Simulation summary

crystal & space group & functional & result & observed \\
\hline
hexagonal Hf$_4$BiSbP$_2$ & P$\bar{6}$m2, No. 187 & DFT-r2SCAN & shear modulus 72.5 GPa; Young's modulus 182 GPa; Poisson ratio 0.26; density 11 g/cm³; hydrostatic bulk modulus 124 GPa; universal anisotropy index 0.68 & - \\
hexagonal hafnium bismuth telluride Hf$_4$Bi$_3$Te & P$\bar{6}$m2, No. 187 & r2SCAN+rVV10 & shear modulus 35 GPa; Young's modulus 94 GPa & - \\
trigonal Ca$_2$(CN$_2$)F$_2$ & P$\bar{3}$m1, No. 164 & DFT-r2SCAN & shear modulus 19.9 GPa; Young's modulus 55.1 GPa; Poisson ratio 0.39; density 2.66 g/cm³; hydrostatic bulk modulus 79.5 GPa; universal anisotropy index 3.5 & - \\
tetragonal lanthanum rhodium tin phosphide LaRh$_2$SnP & P4/nmm, No. 129 & DFT-r2SCAN & shear modulus 50.0 GPa; Young's modulus 134 GPa; Poisson ratio 0.34; density 8.67 g/cm³; hydrostatic bulk modulus 142 GPa; universal anisotropy index 0.97 & - \\
rhombohedral zirconium niobium carbide ZrNbC$_2$ & R$\bar{3}$m, No. 166 & DFT-r2SCAN & shear modulus 198 GPa; Young's modulus 477 GPa; Poisson ratio 0.21; density 7.16 g/cm³; hydrostatic bulk modulus 271 GPa; universal anisotropy index 0.08 & Zr0.5Nb0.5C (alloy, Fm-3m): Young's modulus 451 GPa (before irradiation) \\
cubic barium platinum zirconium oxide Ba$_2$PtZrO$_6$ & Fm$\bar{3}$m, No. 225 & DFT-r2SCAN & shear modulus 97.1 GPa; Young's modulus 246 GPa; Poisson ratio 0.27; density 7.88 g/cm³; hydrostatic bulk modulus 174 GPa; universal anisotropy index 0.21 & - \\
cubic scandium zirconium phosphide Sc$_3$ZrP$_3$ & P2$_1$3, No. 198 & DFT-r2SCAN & shear modulus 60.6 GPa; Young's modulus 155 GPa; Poisson ratio 0.28; density 4.25 g/cm³; hydrostatic bulk modulus 115 GPa; universal anisotropy index 0.34 & - \\
monoclinic RbB$_3$N$_2$H$_{12}$ & P2$_1$/c, No. 14 & DFT-r2SCAN & shear modulus 6.3 GPa; Young's modulus 16.3 GPa; Poisson ratio 0.29; density 1.54 g/cm³; hydrostatic bulk modulus 12.4 GPa; universal anisotropy index 0.74 & - \\
tetragonal CrMnRh$_4$Al$_2$ intermetallic & P4/mmm, No. 123 & DFT-r2SCAN & shear modulus 101 GPa; Young's modulus 260 GPa; Poisson ratio 0.29; density 8.77 g/cm³; hydrostatic bulk modulus 202 GPa; universal anisotropy index 0.39 & - \\
monoclinic La$_6$Sb$_5$As & C2/m, No. 12 & r2SCAN+rVV10 & shear modulus 34.8 GPa; Young's modulus 87.2 GPa; Poisson ratio 0.25; density 6.19 g/cm³; hydrostatic bulk modulus 59.0 GPa; universal anisotropy index 1.3 & - \\
monoclinic KUO$_2$(NO$_3$)$_3$ & C2/c, No. 15 & DFT-r2SCAN & shear modulus 4.7 GPa; Young's modulus 12.6 GPa; Poisson ratio 0.35; density 3.55 g/cm³; hydrostatic bulk modulus 13.5 GPa; universal anisotropy index 3.6 & - \\
NiAs-type aluminium phosphide & P6$_3$/mmc, No. 194 & DFT-r2SCAN & shear modulus 56.8 GPa; Young's modulus 146 GPa; Poisson ratio 0.29; density 3.01 g/cm³; hydrostatic bulk modulus 114 GPa; universal anisotropy index 0.51 & AlP (F-43m): bulk modulus 95 GPa; AlP (cubic, F-43m): density 2.4 g/cm³ (300 K) \\
tetragonal barium peroxide & I4/mmm, No. 139 & DFT-r2SCAN & shear modulus 39.9 GPa; Young's modulus 102 GPa; Poisson ratio 0.28; density 5.65 g/cm³; hydrostatic bulk modulus 77.1 GPa; universal anisotropy index 0.38 & density 5.43 g/cm³ (tetragonal), bulk modulus 105 GPa \\
tetragonal VCr$_2$Rh$_5$ intermetallic & I4/mmm, No. 139 & DFT-r2SCAN & shear modulus 121 GPa; Young's modulus 307 GPa; Poisson ratio 0.26; density 10.3 g/cm³; hydrostatic bulk modulus 216 GPa; universal anisotropy index 0.59 & - \\
orthorhombic scandium cobalt boride ScCoB$_2$ & Pnma, No. 62 & DFT-r2SCAN & shear modulus 138 GPa; Young's modulus 337 GPa; Poisson ratio 0.22; density 5.20 g/cm³; hydrostatic bulk modulus 202 GPa; universal anisotropy index 0.40 & - \\
triclinic barium lanthanum titanium oxide BaLa$_3$Ti$_4$O$_{12}$ & P1, No. 1 & r2SCAN+U & shear modulus 76.8 GPa; Young's modulus 200 GPa; Poisson ratio 0.30; density 6.14 g/cm³; hydrostatic bulk modulus 164 GPa; universal anisotropy index 0.13 & - \\
tetragonal Mn$_3$NiAl$_4$ intermetallic & P4/mmm, No. 123 & DFT-r2SCAN & shear modulus 81.7 GPa; Young's modulus 194 GPa; Poisson ratio 0.19; density 5.18 g/cm³; hydrostatic bulk modulus 102 GPa; universal anisotropy index 1.6 & - \\
cubic Ge$_3$Sb$_4$O$_{12}$ & I$\bar{4}$3d, No. 220 & DFT-r2SCAN & shear modulus 37.4 GPa; Young's modulus 83.6 GPa; Poisson ratio 0.12; density 5.07 g/cm³; hydrostatic bulk modulus 36.4 GPa; universal anisotropy index 0.03 & - \\
tetragonal NiAlIO$_6$ & P4$_2$nm, No. 102 & DFT-r2SCAN & shear modulus 111 GPa; Young's modulus 282 GPa; Poisson ratio 0.27; density 5.67 g/cm³; hydrostatic bulk modulus 199 GPa; universal anisotropy index 0.82 & - \\
ZrO2 & P42/nmc & DFT-r2SCAN & shear modulus 70.5 GPa; Young's modulus 188 GPa; Poisson ratio 0.33; density 6.04 g/cm³; hydrostatic bulk modulus 182 GPa; universal anisotropy index 4.2 & Young's modulus 207 GPa (tetragonal, ceramic), Poisson's ratio 0.31 (tetragonal, TZP ceramic), density 6.1 g/cm³ (tetragonal); ZrO2 (ZrO2 type, 7-coordinated, P21/c): bulk modulus 210 GPa; ZrO2 (monoclinic, P21/c): shear modulus 96.5 GPa \\
cubic barium zirconium tin oxide Ba$_2$ZrSnO$_6$ & Fm$\bar{3}$m, No. 225 & DFT-r2SCAN & shear modulus 99.4 GPa; Young's modulus 248 GPa; Poisson ratio 0.25; density 6.67 g/cm³; hydrostatic bulk modulus 162 GPa; universal anisotropy index 0.01 & - \\
monoclinic palladium selenide Pd$_7$Se$_2$ & P2$_1$/c, No. 14 & DFT-r2SCAN & shear modulus 33 GPa; Young's modulus 92 GPa & - \\
triclinic C$_{14}$H$_{11}$ClN$_2$OS & P$\bar{1}$, No. 2 & r2SCAN+rVV10 & shear modulus 5.3 GPa; Young's modulus 14.0 GPa; Poisson ratio 0.31; density 1.54 g/cm³; hydrostatic bulk modulus 11.3 GPa; universal anisotropy index 3.3 & - \\
cubic HfCuAuZn intermetallic & F$\bar{4}$3m, No. 216 & DFT-r2SCAN & shear modulus 26.5 GPa; Young's modulus 75.0 GPa; Poisson ratio 0.42; density 13.1 g/cm³; hydrostatic bulk modulus 150 GPa; universal anisotropy index 5.3 & - \\